Computed values

LiCoAs2O7 (space group C2)
functional: r²SCAN
total spin moment: 0.00 μB/formula unit

TlAgGeTe3 (space group Cc)
functional: r²SCAN
total spin moment: 0.00 μB/formula unit

K2Cu3Se3 (space group C2/m)
functional: r2SCAN+rVV10
total spin moment: 0.00 μB/formula unit

half-Heusler TaRuSb
functional: HSE06
total spin moment: 0.00 μB/formula unit